We ran SevenNet-0 (machine-learned potential) on PbLaZnNbO6 in R3, rhombohedral and found that its unit cell volume (hexagonal axes, 30 atoms) is 409.3 Å³. When CuAuBi2Te6 in Cm, monoclinic is calculated with HSE, the unit cell volume is 669.1 Å³, the number of formula units Z is 2 and the volume per atom is 33.45 Å³. We ran PET-MAD-S 1.6 (machine-learned potential) on zinc-blende CdS in F-43m and found that its volume of the unit cell is 202.9 Å³ and its number of formula units Z is 4. When CaIrCuSi2 in I-4m2, tetragonal is calculated with HSE, the volume of the unit cell is 164.8 Å³ and the number of formula units Z is 2. We ran HSE on Rb2KAu3Bi2 in R-3m, rhombohedral and found that its unit cell volume (hexagonal axes, 24 atoms) is 834.1 Å³. We ran r2SCAN+rVV10 on Y2O2(O2) in C2/m, monoclinic and found that its volume of the conventional unit cell is 163.7 Å³, its number of formula units Z is 2 and its volume per atom is 13.64 Å³. We ran rev-vdW-DF2 on MoRu in P-6m2, hexagonal and found that its unit cell volume is 29.44 Å³ and its number of atoms in the cell is 2. When perovskite NaMnF3 is calculated with r2SCAN+U, the volume of the conventional unit cell (Z = 4) is 252.6 Å³. When Pt4AuCuSn2 in Amm2 is calculated with r²SCAN, the cell volume (16 atoms) is 264.7 Å³. When triclinic Mg2B2O5 is calculated with r²SCAN, the volume of the conventional unit cell (Z = 2) is 169.7 Å³. We ran r2SCAN+rVV10 on MoMn3AlAs4 in Pm, monoclinic and found that its cell volume (18 atoms) is 329.8 Å³. When AgGe2Si21O48 in P1, triclinic is calculated with r²SCAN, the cell volume (Z = 1) is 925.9 Å³.